{"formula": "KAuHfTe3", "sg": "Cmcm", "xc": "DFT-r2SCAN", "total magnetic moment per formula unit [μB]": 0.00}